First-principles data

Formula & Space group & Case & Theory & Result & measured \\
\hline
La₂NBr₂F & Ibam & substitutional magnesium on the lanthanum site (Mg_{La}) & r2SCAN with HSE06 band edges & emission width at 300 K (electron capture at charge 0) 0.56 eV & - \\
TbH2Br & R-3m & at 300 K & r2SCAN+rVV10 & lattice thermal conductivity 8.9 W/(m K); isotopically pure lattice thermal conductivity 9.0 W/(m K); lattice thermal conductivity in 100 nm grains 6.1 W/(m K); lattice thermal diffusivity 5.6 mm²/s; isochoric heat capacity 1.58 MJ/(m³ K); heat capacity weighted anharmonic linewidth percent of frequency 1.4 & - \\
Ga3SbAs2 & I-4m2 & - & DFT-HSE06 & computed smallest direct gap 0.797 eV & - \\
scandium(III) selenide & R3̄ & - & DFT-r2SCAN & shear modulus 34.1 GPa; Young's modulus 84.6 GPa; Poisson ratio 0.24; density 4.40 g/cm³; hydrostatic bulk modulus 54.3 GPa; universal anisotropy index 0.02 & Sc2Se3 (Sc2S3 type, orthorhombic, Fddd): density 4.55 g/cm³ (298 K) \\